Calculations on Sr₂MgAu₄Si₃ (P-4m2) with r2SCAN yield a mean Bader charge (Sr) of 1.42 e, a mean Bader charge (Mg) of 1.55 e, a mean Bader charge (Au) of -1.25 e and a mean Bader charge (Si) of 0.21 e.
With r2SCAN, we obtain for YFeNi2 (R-3m) a formation energy of -0.26 eV per atom.
Calculations on La3P (Pnma) with r2SCAN+rVV10 yield a reflectance (450 nm) of 47 %, a reflectance (550 nm) of 60 %, a reflectance (633 nm) of 64 % and a reflectance (650 nm) of 63 %.
With SOGGA11, we obtain for NbCoNiAl (F-43m) an orbital moment of the most magnetic element of 0.025 μB.